DFT results

With DFT-r2SCAN, we obtain for Cu$_{2}$In$_{3}$Al intermetallic [P4/mmm] an average volume per atom of 18.7 Å3/atom.